| compound | space group | method | result |
|---|---|---|---|
| MgCo8 | I4/mmm | r2SCAN meta-GGA | interband ε2 at 0.5 eV 128; interband ε2 at 0.75 eV 57; interband ε2 at 1 eV 37; interband ε2 at 1.25 eV 26; interband ε2 at 1.5 eV 25; interband ε2 at 2 eV 23 |
| WPt9Cu2 | P4/mmm | r2SCAN meta-GGA | interband ε2 at 0.5 eV 102; interband ε2 at 0.75 eV 74; interband ε2 at 1 eV 63; interband ε2 at 1.25 eV 52; interband ε2 at 1.5 eV 63; interband ε2 at 2 eV 32 |
| Hf4WIn3 | P4/mmm | r2SCAN meta-GGA | interband ε2 at 0.5 eV 39; interband ε2 at 0.75 eV 30; interband ε2 at 1 eV 30; interband ε2 at 1.25 eV 27; interband ε2 at 1.5 eV 26; interband ε2 at 2 eV 26 |
| Cu8ZnAl4 | Pmm2 | r2SCAN meta-GGA | interband ε2 at 0.5 eV 106; interband ε2 at 0.75 eV 63; interband ε2 at 1 eV 42; interband ε2 at 1.25 eV 28; interband ε2 at 1.5 eV 23; interband ε2 at 2 eV 21 |
| LaRu2CP | Cmcm | r2SCAN meta-GGA | interband ε2 at 0.5 eV 41; interband ε2 at 0.75 eV 38; interband ε2 at 1 eV 33; interband ε2 at 1.25 eV 31; interband ε2 at 1.5 eV 23; interband ε2 at 2 eV 17 |
| HfPdGa2 | P4/mmm | r2SCAN meta-GGA | interband ε2 at 0.5 eV 26; interband ε2 at 0.75 eV 41; interband ε2 at 1 eV 32; interband ε2 at 1.25 eV 22; interband ε2 at 1.5 eV 19; interband ε2 at 2 eV 17 |
| MnCrN2 | P6_3/mmc | r2SCAN meta-GGA | interband ε2 at 0.5 eV 27; interband ε2 at 0.75 eV 31; interband ε2 at 1 eV 25; interband ε2 at 1.25 eV 27; interband ε2 at 1.5 eV 19; interband ε2 at 2 eV 15 |
| CoNiGa2 | P4/mmm | r2SCAN meta-GGA | interband ε2 at 0.5 eV 11; interband ε2 at 0.75 eV 9.8; interband ε2 at 1 eV 9.5; interband ε2 at 1.25 eV 9.3; interband ε2 at 1.5 eV 10; interband ε2 at 2 eV 10 |
| ThVB4 | Cmmm | r2SCAN meta-GGA | interband ε2 at 3 eV 15; interband ε2 at 5 eV 11 |
| K3CeF8 | Pm-3m | r2SCAN meta-GGA | interband ε2 at 3 eV 0.00; interband ε2 at 5 eV 0.95 |
| Ba2PdAu4Ge3 | P-4m2 | r2SCAN meta-GGA | interband ε2 at 0.5 eV 66; interband ε2 at 0.75 eV 32; interband ε2 at 1 eV 24; interband ε2 at 1.25 eV 15; interband ε2 at 1.5 eV 14; interband ε2 at 2 eV 19 |
| Sc3Mg3Pd2Pt | P-62m | r2SCAN meta-GGA | interband ε2 at 3 eV 8.0; interband ε2 at 5 eV 6.4 |
| Nb3CuN | Cmcm | r2SCAN meta-GGA | interband ε2 at 0.5 eV 59; interband ε2 at 0.75 eV 49; interband ε2 at 1 eV 39; interband ε2 at 1.25 eV 32; interband ε2 at 1.5 eV 30; interband ε2 at 2 eV 26 |
| Zr4CuInN2 | P-6m2 | r2SCAN meta-GGA | interband ε2 at 0.5 eV 28; interband ε2 at 0.75 eV 29; interband ε2 at 1 eV 37; interband ε2 at 1.25 eV 41; interband ε2 at 1.5 eV 29; interband ε2 at 2 eV 16 |
| Zr5Ru4Pt | P4/mmm | r2SCAN meta-GGA | interband ε2 at 3 eV 18; interband ε2 at 5 eV 14 |
| Ba4Ir3O10 | P2_1/c | r2SCAN meta-GGA | interband ε2 at 0.5 eV 5.2; interband ε2 at 0.75 eV 3.7; interband ε2 at 1 eV 12; interband ε2 at 1.25 eV 6.9; interband ε2 at 1.5 eV 6.2; interband ε2 at 2 eV 0.41 |
| Sr2Ag3In4Ga | P-4m2 | r2SCAN meta-GGA | interband ε2 at 3 eV 10; interband ε2 at 5 eV 3.7 |
| Rb4AcPa3O12 | Im-3m | r2SCAN meta-GGA | interband ε2 at 3 eV 0.16; interband ε2 at 5 eV 2.4 |
| La4Pt3Te | P6_3/mmc | r2SCAN meta-GGA | interband ε2 at 3 eV 9.2; interband ε2 at 5 eV 6.4 |
| ZrPd7 | Fm-3m | r2SCAN meta-GGA | interband ε2 at 3 eV 13; interband ε2 at 5 eV 7.8 |
| La2RuAgC | P4/mmm | r2SCAN meta-GGA | interband ε2 at 0.5 eV 16; interband ε2 at 0.75 eV 14; interband ε2 at 1 eV 23; interband ε2 at 1.25 eV 26; interband ε2 at 1.5 eV 22; interband ε2 at 2 eV 18 |
| Ni4GeB | C2/c | r2SCAN meta-GGA | interband ε2 at 3 eV 9.9; interband ε2 at 5 eV 8.4 |
| Fe4CoRhSi2 | P-4m2 | r2SCAN meta-GGA | interband ε2 at 3 eV 13; interband ε2 at 5 eV 8.4 |
| CaPd5Sb2 | Immm | r2SCAN meta-GGA | interband ε2 at 3 eV 8.0; interband ε2 at 5 eV 5.2 |
| YNbCo4B4 | P4/mmm | r2SCAN meta-GGA | interband ε2 at 3 eV 14; interband ε2 at 5 eV 9.0 |
| La2Au2Al3 | C2/m | r2SCAN meta-GGA | interband ε2 at 3 eV 9.9; interband ε2 at 5 eV 8.8 |
| ZrPtAl2 | Cmcm | r2SCAN meta-GGA | interband ε2 at 3 eV 12; interband ε2 at 5 eV 11 |
| Hf2BSb | P6_3/mmc | r2SCAN meta-GGA | interband ε2 at 0.5 eV 17; interband ε2 at 0.75 eV 27; interband ε2 at 1 eV 28; interband ε2 at 1.25 eV 27; interband ε2 at 1.5 eV 27; interband ε2 at 2 eV 19 |
| Y2Ni3RuGe4 | P-4m2 | r2SCAN meta-GGA | interband ε2 at 3 eV 11; interband ε2 at 5 eV 9.7 |
| CeZn5 | P6/mmm | r2SCAN meta-GGA | interband ε2 at 0.5 eV 73; interband ε2 at 0.75 eV 43; interband ε2 at 1 eV 34; interband ε2 at 1.25 eV 33; interband ε2 at 1.5 eV 31; interband ε2 at 2 eV 24 |
| Mg2Pd5Au | I4/mmm | r2SCAN meta-GGA | interband ε2 at 3 eV 9.6; interband ε2 at 5 eV 4.8 |
| Sr4YS5 | I4/m | r2SCAN+rVV10 | interband ε2 at 0.5 eV 2.3; interband ε2 at 0.75 eV 1.5; interband ε2 at 1 eV 0.79; interband ε2 at 1.25 eV 0.54; interband ε2 at 1.5 eV 0.35; interband ε2 at 2 eV 0.17 |